Calculated properties

compound; symmetry; system; functional; remark; result
As2Cr; No. 12; ε_[001] = +1.5%, uniaxial; HSEsol; -; "density of states within about 0.2 eV of the Fermi level 0.111 states/eV per atom; energy relative to the unstrained cell 2.946 meV/atom; uniaxial stress, positive in tension 4.324 GPa"
orthorhombic SrCO3(001)/rhombohedral Ba3Nb2O8(01-12) junction, lattice match 2; -; -; r2SCAN+rVV10; -; "work of separation 0.838 J/m²; shortest distance across 2.30 Å; interface dipole -0.768 eV"
Mg2NbO6Y; No. 146; -; MVS; doubtful; hole mass (harmonic mean over directions) 3.994 m_e
C14H4Br6N4; No. 2; -; optPBE-vdW; -; volume 15.7 Å³ per atom